First-principles data

| crystal | space group | functional | ε1 at 633 nm | imaginary dielectric function ε2(633 nm) |
|---|---|---|---|---|
| orthorhombic Ta₅Nb₆Mo | No. 65 | r2SCAN | -1.3 | 16 |
| orthorhombic La₇Ru₂Ga₂ | No. 44 | r2SCAN | -1.3 | 27 |
| cubic Sr₂MnScO₆ | No. 225 | r²SCAN+U | 3.5 | 0.13 |
| monoclinic Ca₃Cu₂Ge₄ | No. 12 | r2SCAN | 6.2 | 11 |
| hexagonal Ti₄GaGeN₂ | No. 187 | r2SCAN | 4.3 | 21 |
| tetragonal YC2 | I4/mmm | r2SCAN | -8.6 | 0.79 |
| orthorhombic La₃Ag₂Zn₂Si₄ | No. 71 | r2SCAN | 6.1 | 17 |
| tetragonal PuSe₂ | No. 129 | r2SCAN | -0.31 | 5.0 |
| orthorhombic HfAlB₄ | No. 71 | r2SCAN | 3.9 | 18 |
| TiTeS | P21/m | r²SCAN+rVV10 | 2.6 | 9.3 |
| rhombohedral Zr₂GeAs | No. 166 | r2SCAN | 13 | 17 |
| tetragonal CuInAl | No. 129 | r2SCAN | 5.0 | 17 |
| tetragonal YRuPdGe₂ | No. 119 | r2SCAN | -6.3 | 15 |
| CaPd2Al3 | P6/mmm | r2SCAN | -12 | 10 |
| rhombohedral YRh₄CuSn₂ | No. 166 | r2SCAN | 7.5 | 19 |
| rhombohedral Pd₂₀Sb₇ | No. 148 | r2SCAN | -4.1 | 16 |
| YMgGa6 | P4/mmm | r2SCAN | -31 | 32 |
| tetragonal NiPt | No. 129 | r2SCAN | -17 | 19 |
| orthorhombic CoPt | No. 51 | r2SCAN | -11 | 33 |
| rhombohedral ordered PdGa₀.₇₅Al₀.₂₅ | No. 146 | r2SCAN | 4.6 | 23 |
| CoIrPt | I4mm | r2SCAN | -21 | 32 |
| tetragonal La₂Ni₄AgSb₃ | No. 115 | r2SCAN | 1.6 | 15 |
| MnFeCoGa | Pmmm | r2SCAN | -2.8 | 22 |
| tetragonal Ag₄Au₅ | No. 139 | r2SCAN | -15 | 2.4 |